Within HSE, SnAl₂SrBa₂S₉ [P-3m1, trigonal] (remark: doubtful: it includes the strain energy of another functional's geometry) is found to have a formation energy per atom of -1.13 eV/atom. Within optB86b-vdW, the Au-Ag-In compound Au₄AgIn [C2/m, monoclinic] (uniaxial [001] strain of +0.8%) is found to have a density of states within about 0.2 eV of the Fermi energy of 0.319 states/eV per atom. A Cl-for-O substitution (Cl_O) in β-Al₂SrO₄ [P6₃, hexagonal] (Wyckoff position 6c at (0.21, 0.42, 0.82), growth conditions giving the defect its lowest formation energy) was studied in r²SCAN with HSE06 band edges, where its ΔHf (EF = E_VBM + Eg/2) equals 1.40 eV. barium calcium iodide (BaCaI₄) [P2/c, monoclinic] was studied in r²SCAN+rVV10, where its crystallographic density Dx equals 4.37 g/cm³, its energy relative to competing phases equals 41 meV/atom and its atomisation energy per atom equals 3.64 eV/atom. Within r²SCAN+rVV10, the trigonal Ho₂O₂Se(0001)/hexagonal ZnO(0001)A interface is found to have a work of separation of 1.98 J/m^2, a closest atomic contact across the interface of 1.99 angstrom and an interface dipole barrier of -1.05 eV. Tl₂GeS₃ [P-1, triclinic] was studied in r²SCAN+rVV10, where its bulk modulus K equals 22 GPa. Within GGA-PBEsol, the V-Co-Ni compound V₂Co₃Ni [Cmmm, orthorhombic] (at 5 GPa) is found to have a lowest optical phonon frequency at Γ (imaginary shown as negative) of 157.1 1/cm. Conduction electrons in Ag₅AsSe₄ [P1, triclinic] was studied in HSE06+SOC, where its maximum S²σ/τ at 300 K equals 12 ×10¹⁰ W/(m K² s), its maximum S²σ/τ at 600 K equals 32 ×10¹⁰ W/(m K² s) and its maximum S²σ/τ at 900 K equals 49 ×10¹⁰ W/(m K² s). the Zr-Ga compound ZrGa₂ [P6/mmm, hexagonal] (sheared by +4.5% between the [0001] and [11-20] axes) was studied in SOGGA, where its lowest optical phonon frequency at Γ (imaginary shown as negative) equals 42.44 1/cm. Be₄Te₃Se [P-4m2, tetragonal] was studied in r²SCAN, where its bulk modulus divided by modulus of rigidity equals 1.40, its longitudinal acoustic velocity equals 5.04 km/s, its transverse sound velocity equals 3.05 km/s, its vm equals 3.37 km/s, its Debye characteristic temperature equals 362 K and its minimal lattice thermal conductivity (k_min) equals 0.81 W/(m·K). Within r²SCAN, Mg4Rh7Ge6 [Im-3m] is found to have a rhodium 4d density of states at the Fermi energy per eV per rhodium atom of 0.47, a germanium 4s density of states at the Fermi energy per eV per germanium atom of 0.032 and a germanium 4p density of states at the Fermi energy per eV per germanium atom of 0.40. rubidium potassium bromide (RbK₄Br₅) [I4/mmm, tetragonal] was studied in r²SCAN+rVV10, where its principal component of the electric field gradient at the rubidium site equals 0.99 ×10²¹ V/m², its asymmetry parameter of the electric field gradient at Rb equals 0.00, its magnitude of the Rb quadrupole coupling constant equals 3.20 MHz and its highest Rb NQR frequency equals 1.60 MHz. dysprosium nickel boride (DyNi₄B) [P6/mmm, hexagonal] was studied in r²SCAN, where its worst-axis ρ0λ equals 26.0 ×10⁻¹⁶ Ω m². tin mercury zinc sulfide (SnHg₃ZnS₅) [R3m, rhombohedral] was studied in HSE, where its calculated direct gap Eg,dir equals 0.858 eV and its hole eff. mass (directional harmonic avg.) equals 0.330 mₑ. A neutral S-site vacancy (V_S) in Sr₂Ba₂NaSiS₄ [P-42m, tetragonal] (S-rich regime) was studied in r²SCAN, where its E_form equals 4.80 eV. yttrium iridium antimonide (Y₆IrSb₂) [P-62m, hexagonal] was studied in r²SCAN+rVV10, where its DOS(EF) equals 0.43 per eV per atom.